Q: What does G₀W₀@r2SCAN, before the exciton give for potassium orthovanadate (K3VO4) in I-42m?
A: The computed Eg (G0W0, no excitonic correction) is 6.67 eV.